Calculated properties

Calculations on positive charge carriers (holes) in BaSrCu2S2F2 in P4mm, #99 with HSE06 + SOC yield a Seebeck coefficient at 900 K and a carrier concentration of 1e+18 cm⁻³ of 735 μV/K, a Seebeck coefficient at 900 K and a carrier concentration of 1e+19 cm⁻³ of 536 μV/K, a Seebeck coefficient at 900 K and a carrier concentration of 1e+20 cm⁻³ of 338 μV/K and a Seebeck coefficient at 900 K and a carrier concentration of 1e+21 cm⁻³ of 142 μV/K.

Calculations on NbWS3Se in P3m1, #156 with r²SCAN+D3(BJ) yield a lowest Γ-point phonon frequency excluding acoustic modes (imaginary reported as negative) of 24.02 1/cm.

Calculations on La2AuZn3Al4 in P-4m2, #115 with r2SCAN yield a hyperbolic spectral bandwidth Δ(ħω) of 0.00 eV and an absorptive part ε_2 of the interband dielectric function averaged from 800 to 2500 nm of 28.

With PBEsol, we obtain for LiNi3C in Pm-3m, #221 an enthalpy of formation of -0.08 eV per atom.

With r2SCAN, we obtain for Rb2CoH5 in P4/mmm, #123 a cell volume per atom of 16.1 A^3/atom.

With r²SCAN+rVV10, we obtain for Rb4La3NpSe8 in R-3m, #166 a magnetic moment of 0.25 μB/atom.

With r2SCAN, we obtain for MgZn2WO6 in R3, #146 a Mg root mean square displacement (1D RMSD) at 0 K of 0.050 Å, a Zn root mean square displacement (1D RMSD) at 0 K of 0.047 Å, a W root mean square displacement (1D RMSD) at 0 K of 0.027 Å and an O root mean square displacement (1D RMSD) at 0 K of 0.055 Å.

Calculations on CaZrBi in I4/mmm with r²SCAN+rVV10 yield a smallest zirconium–zirconium separation d_min of 3.13 Å, a nearest-neighbour bond length d(Zr–Bi) of 3.14 Å and a nearest-neighbour bond length d(Ca–Bi) of 3.20 Å.

Calculations on ZrMo2O8 in C2/c with HSE06, of the electrons alone, at long wavelengths yield a birefringence of 0.064 and a refr. index of 2.039.

With r²SCAN+rVV10, we obtain for CsGeI3(11-20) (R3m) deposited on Lu2O3(110) (Ia-3) an ideal work of separation (W_sep) of 0.586 J m⁻², a d_min (film–substrate) of 1.82 Å and a dipole potential step across the interface of 1.95 eV.

With HSE06, we obtain for BaSrSbCl in R3m, #160 a computed minimum direct band gap of 1.863 eV, an isotropic shear modulus μ (Hill approximation) of 6.35 GPa, an isotropic Young's modulus in the Voigt–Reuss–Hill (VRH) scheme of 17.35 GPa, a C11 of 40.21 GPa, a C12 of 21.60 GPa and a C13 of 14.23 GPa.

Calculations on RbKHgP in P63mc, #186 with HISS yield a lowest Γ-point phonon frequency excluding acoustic modes (imaginary reported as negative) of -85.39 1/cm.

Calculations on Sn3SeTe2 in I4/mmm, #139 (pressurized to 3 GPa) with r2SCAN yield a relative change in volume ΔV/V_0 of -5.516 %.

Calculations on TiNbSn in P63/mmc, #194 with r2SCAN yield a nearest-neighbour bond length d(Ti–Sn) of 2.75 Å and a smallest niobium–niobium separation d_min of 2.82 Å.

With r2SCAN, we obtain for KEu2MoO6 in C2/m, #12 a magnetic moment of 1.30 μB/atom.

With r²SCAN with HSE06 band edges, we obtain for interstitial Ta in α-Si3N4 in P31c (remark: further charges may be stable) a charge-state transition level (+3/+4) referenced to the VBM of 0.01 eV, a charge-state transition level (+3/+4) under the CBM of 6.13 eV, a charge-state transition level (+2/+3) referenced to the VBM of 2.16 eV, a charge-state transition level (+2/+3) under the CBM of 3.97 eV, a charge-state transition level (+1/+2) referenced to the VBM of 2.77 eV and a charge-state transition level (+1/+2) under the CBM of 3.37 eV.

With r2SCAN, we obtain for Rb2ReF7 in C2/c, #15 a 4p-projected electron count per Rb site in the occupied bands of 6.0, an occupied Rb 4p band center relative to the valence band maximum of -9.70 eV, a 5d-projected electron count per Re site in the occupied bands of 4.0, an occupied Re 5d band center relative to the valence band maximum of -4.82 eV, a 2p-projected electron count per F site in the occupied bands of 5.6 and an occupied F 2p band center relative to the valence band maximum of -4.66 eV.

Calculations on CoFeF4 in Pnc2, #30 with r²SCAN+U yield a spacing between the uppermost valence band and the next one of like spin of 1.12 eV.

Calculations on Tl3Ho2ScS6 in C2/m, #12 with r²SCAN+rVV10 shifted to the HSE06 gap yield a long-wavelength index of refraction of 2.65, a clamped-ion dielectric permittivity ε(∞) of 7.05, an optical constant n at 589 nm of 2.86, a Δn (long-wavelength limit) of 0.105, a birefringence at a wavelength of 589 nm of 0.141 and an energy at which direct absorption first reaches 1 per micrometre of 2.96 eV.

With r2SCAN, we obtain for CaP4 in P21/c, #14 a cell volume per atom of 23.2 A^3/atom.

Calculations on ZrTi2Mo in P4/mmm, #123 with r2SCAN yield a basal-plane ρλ of 5.985 10⁻¹⁶ Ω m² and an out-of-plane (c-axis) ρλ product of 12.54 10⁻¹⁶ Ω m².

Calculations on Ti5Mn4Ru in P4/mmm, #123 with r2SCAN yield a shear modulus of 70.4 GPa, a modulus of elasticity of 166 GPa, a Poisson's ratio ν of 0.18, a mass per unit volume of 6.68 g/cm³, a bulk modulus B of 85.4 GPa and a universal elastic anisotropy (A_U) of 0.11.

With r2SCAN, we obtain for Pt3RhCu2Al6 in I4mm, #107 ((001)-plane biaxial strain: +1%) (remark: without LO-TO splitting) a highest optical phonon frequency at Γ of 347 1/cm.

With HSE06, we obtain for neutral aluminum on the gallium site (next to 4 As) in Ga2Al3As3Sb2 in Imm2, #44 (30 atoms per supercell) a computed largest energy gap near the Fermi level of 1.475 eV and a computed occupied-unoccupied gap of 1.475 eV.